First-principles data

crystal; space group; case; method; remark; result
AgBiZnO4; Imma; holes; HSE06 + spin-orbit coupling; -; "highest power factor over relaxation time (300 K) 16 ×10¹⁰ W/(m K² s); highest power factor over relaxation time (600 K) 21 ×10¹⁰ W/(m K² s); highest power factor over relaxation time (900 K) 21 ×10¹⁰ W/(m K² s)"
Ag2HgGeS4; Pc; electrons; HSE06 + spin-orbit coupling; -; "highest power factor over relaxation time (300 K) 1.6 ×10¹⁰ W/(m K² s); highest power factor over relaxation time (600 K) 4.4 ×10¹⁰ W/(m K² s); highest power factor over relaxation time (900 K) 7.8 ×10¹⁰ W/(m K² s)"
Bi2BaSe4; Cmcm; hole-type charge carriers; r2SCAN + spin-orbit coupling; The undoped crystal's own electrons and holes change the coefficient by 10 μV/K or more up to 10¹⁹ per cm³ at 600 K and up to 10²⁰ at 900 K, and the second set's often at heavier doping and lower temperature too. Those values, of which some even have their sign reversed, hang on the gap, and on giving electrons and holes the same relaxation time. r2SCAN usually makes a gap too narrow. HSE06 gives these bands a gap of 0.38 eV; "highest power factor over relaxation time (300 K) 18 ×10¹⁰ W/(m K² s); highest power factor over relaxation time (600 K) 30 ×10¹⁰ W/(m K² s); highest power factor over relaxation time (900 K) 36 ×10¹⁰ W/(m K² s)"
K4OBr2; I4/mmm; electrons; r2SCAN + spin-orbit coupling; -; "highest power factor over relaxation time (300 K) 2.7 ×10¹⁰ W/(m K² s); highest power factor over relaxation time (600 K) 7.3 ×10¹⁰ W/(m K² s); highest power factor over relaxation time (900 K) 13 ×10¹⁰ W/(m K² s)"
BaSbSe2F; P-1; hole-type charge carriers; HSE06 + spin-orbit coupling; -; "highest power factor over relaxation time (300 K) 9.5 ×10¹⁰ W/(m K² s); highest power factor over relaxation time (600 K) 14 ×10¹⁰ W/(m K² s); highest power factor over relaxation time (900 K) 16 ×10¹⁰ W/(m K² s)"
C11H16N2O6Zn; P1; CB electrons; HSE06 + spin-orbit coupling; The electrons are so heavy that they may hop rather than move in bands, which the calculation assumes; "highest power factor over relaxation time (300 K) 6.3 ×10¹⁰ W/(m K² s); highest power factor over relaxation time (600 K) 5.3 ×10¹⁰ W/(m K² s); highest power factor over relaxation time (900 K) 4.2 ×10¹⁰ W/(m K² s)"
SnCa5Te6; C2/m; CB electrons; r2SCAN + spin-orbit coupling; -; "highest power factor over relaxation time (300 K) 11 ×10¹⁰ W/(m K² s); highest power factor over relaxation time (600 K) 28 ×10¹⁰ W/(m K² s); highest power factor over relaxation time (900 K) 46 ×10¹⁰ W/(m K² s)"
columbite-type V2MgO6; -; CB electrons; r2SCAN + spin-orbit coupling; The electrons are so heavy that they may hop rather than move in bands, which the calculation assumes; "highest power factor over relaxation time (300 K) 9.4 ×10¹⁰ W/(m K² s); highest power factor over relaxation time (600 K) 13 ×10¹⁰ W/(m K² s); highest power factor over relaxation time (900 K) 11 ×10¹⁰ W/(m K² s)"
MoS2; P-6m2; CB electrons; r2SCAN + spin-orbit coupling; -; "highest power factor over relaxation time (300 K) 24 ×10¹⁰ W/(m K² s); highest power factor over relaxation time (600 K) 64 ×10¹⁰ W/(m K² s); highest power factor over relaxation time (900 K) 94 ×10¹⁰ W/(m K² s)"
Hf2SrBaO6; I-42m; hole-type charge carriers; r2SCAN + spin-orbit coupling; -; "highest power factor over relaxation time (300 K) 33 ×10¹⁰ W/(m K² s); highest power factor over relaxation time (600 K) 58 ×10¹⁰ W/(m K² s); highest power factor over relaxation time (900 K) 69 ×10¹⁰ W/(m K² s)"
α-Si3N4; P31c; holes; r2SCAN + spin-orbit coupling; -; "highest power factor over relaxation time (300 K) 17 ×10¹⁰ W/(m K² s); highest power factor over relaxation time (600 K) 23 ×10¹⁰ W/(m K² s); highest power factor over relaxation time (900 K) 25 ×10¹⁰ W/(m K² s)"
AgSn2P3O12; R-3c; CB electrons; r2SCAN + spin-orbit coupling; -; "highest power factor over relaxation time (300 K) 2.7 ×10¹⁰ W/(m K² s); highest power factor over relaxation time (600 K) 7.4 ×10¹⁰ W/(m K² s); highest power factor over relaxation time (900 K) 13 ×10¹⁰ W/(m K² s)"
SnCuBiS4; Imma; CB electrons; HSE06 + spin-orbit coupling; -; "highest power factor over relaxation time (with a coefficient of at least 100 microvolt per K, 300 K) 2.1 ×10¹⁰ W/(m K² s); highest power factor over relaxation time (with a coefficient of at least 100 microvolt per K, 600 K) 9.9 ×10¹⁰ W/(m K² s)"
MgZn2-type Al2Hf; -; hole-type charge carriers; r2SCAN + spin-orbit coupling; The undoped crystal's own electrons and holes change the coefficient by 10 μV/K or more up to 10²¹ per cm³ at 300 K, up to 10²¹ at 600 K and up to 10²¹ at 900 K, and the second set's often at heavier doping and lower temperature too. Those values, of which some even have their sign reversed, hang on the overlap, and on giving electrons and holes the same relaxation time. HSE06 gives these bands no gap; "highest power factor over relaxation time (300 K) 12 ×10¹⁰ W/(m K² s); highest power factor over relaxation time (600 K) 11 ×10¹⁰ W/(m K² s)"
Cu2Al2Te3S; C2; electrons; HSE06 + spin-orbit coupling; -; "highest power factor over relaxation time (300 K) 8.8 ×10¹⁰ W/(m K² s); highest power factor over relaxation time (600 K) 30 ×10¹⁰ W/(m K² s); highest power factor over relaxation time (900 K) 55 ×10¹⁰ W/(m K² s)"
SnCuY3S7; P6_3; hole-type charge carriers; r2SCAN + spin-orbit coupling; -; "highest power factor over relaxation time (300 K) 5.5 ×10¹⁰ W/(m K² s); highest power factor over relaxation time (600 K) 7.3 ×10¹⁰ W/(m K² s); highest power factor over relaxation time (900 K) 7.1 ×10¹⁰ W/(m K² s)"